crystal  space group  theory  result
RuPt3Al4  P4/mmm  DFT-r2SCAN  cell volume (8 atoms) 112.2 Å³
BaCO₃  Imm2  WC  unit-cell volume 159.1 Å³; number of formula units Z 2
InAlPSb  P222₁  DFT-r2SCAN  unit cell volume 218.1 Å³; number of formula units Z 2
molybdenum manganese boride Mo₃MnB₄  Pmm2  DFT-r2SCAN  unit cell volume (Z = 1) 79.44 Å³
Sc6LiCd2Ga3  Immm  DFT-HSE06  cell volume V 478.8 Å³; number of formula units Z 2
Pt2CuAl  Pmmm  DFT-PBEsol  unit cell volume 54.43 Å³; number of atoms in the cell 4; volume per atom 13.61 Å³
Hf₂H₄Se₃S  Cm  r2SCAN+D3(BJ)-ATM  unit cell volume 420.0 Å³; number of formula units Z 2; volume per atom 21.00 Å³
Na₃Ca₄(N₃)₃F₈  C2/m  r2SCANh  volume of the conventional unit cell (48 atoms) 677.3 Å³
rubidium lead fluoride RbPbF₃  Amm2  r2SCAN+rVV10  conventional cell volume 204.6 Å³; number of atoms in the cell 10
Ta5W2  R-3m  DFT (LDA)  volume of the conventional unit cell (hexagonal axes) 350.6 Å³; number of formula units Z 3
scandium hafnium antimonide ScHf₂Sb  Cmcm  DFT-r2SCAN  conventional cell volume 367.8 Å³; number of formula units Z 4; volume per atom 22.99 Å³
RbIO₄  I4₁/a  DFT-r2SCAN  cell volume (Z = 4) 457.7 Å³